DFT results

| Formula | Symmetry | Case | Theory | Remark | Result |
|---|---|---|---|---|---|
| 2H-WS2 | P63/mmc | holes | r²SCAN + SOC | The undoped crystal's own electrons and holes change the coefficient by 10 μV/K or more up to 10¹⁸ per cm³ at 900 K, and the second set's often at heavier doping and lower temperature too. Those values hang on the gap, and on giving electrons and holes the same relaxation time. r2SCAN usually makes a gap too narrow. HSE06 gives these bands a gap of 1.60 eV | maximum PF/τ at room temperature with a Seebeck coefficient of at least 100 μV/K in magnitude 3.3 ×10¹⁰ W/(m K² s); maximum PF/τ at 600 K with a Seebeck coefficient of at least 100 μV/K in magnitude 10 ×10¹⁰ W/(m K² s); maximum PF/τ at 900 K with a Seebeck coefficient of at least 100 μV/K in magnitude 21 ×10¹⁰ W/(m K² s) |
| Ba3Sr3As4P2 | P-62m | holes | HSE06 + SOC | - | maximum PF/τ at room temperature with a Seebeck coefficient of at least 100 μV/K in magnitude 3.5 ×10¹⁰ W/(m K² s) |
| PdGeO4 | C2/m | n-type conduction | r²SCAN + SOC | - | (PF/τ)_max (300 K) 15 ×10¹⁰ W/(m K² s); (PF/τ)_max (600 K) 51 ×10¹⁰ W/(m K² s); (PF/τ)_max (900 K) 77 ×10¹⁰ W/(m K² s) |
| cesium cadmium nitrite | R3 | n-type conduction | HSE06 + SOC | The electrons are so heavy that they may hop rather than move in bands, which the calculation assumes | (PF/τ)_max (300 K) 9.3 ×10¹⁰ W/(m K² s); (PF/τ)_max (600 K) 9.1 ×10¹⁰ W/(m K² s); (PF/τ)_max (900 K) 7.6 ×10¹⁰ W/(m K² s) |
| HgGeS | P3m1 | holes | r²SCAN + SOC | The undoped crystal's own electrons and holes change the coefficient by 10 μV/K or more up to 10¹⁸ per cm³ at 600 K and up to 10¹⁹ at 900 K, and the second set's often at heavier doping and lower temperature too. Those values hang on the gap, and on giving electrons and holes the same relaxation time. r2SCAN usually makes a gap too narrow. HSE06 gives these bands a gap of 0.94 eV | (PF/τ)_max (300 K) 22 ×10¹⁰ W/(m K² s); (PF/τ)_max (600 K) 64 ×10¹⁰ W/(m K² s); (PF/τ)_max (900 K) 120 ×10¹⁰ W/(m K² s) |
| Li3DySb2 | P-3m1 | n-type conduction | HSE | - | (PF/τ)_max (300 K) 11 ×10¹⁰ W/(m K² s); (PF/τ)_max (600 K) 35 ×10¹⁰ W/(m K² s); (PF/τ)_max (900 K) 71 ×10¹⁰ W/(m K² s) |
| Pb3TiO5 | P21 | electrons | HSE06 + SOC | - | (PF/τ)_max (300 K) 12 ×10¹⁰ W/(m K² s); (PF/τ)_max (600 K) 24 ×10¹⁰ W/(m K² s); (PF/τ)_max (900 K) 30 ×10¹⁰ W/(m K² s) |
| BaMgAsF | P4/nmm | n-type conduction | r²SCAN + SOC | - | (PF/τ)_max (300 K) 2.9 ×10¹⁰ W/(m K² s); (PF/τ)_max (600 K) 8.3 ×10¹⁰ W/(m K² s); (PF/τ)_max (900 K) 19 ×10¹⁰ W/(m K² s) |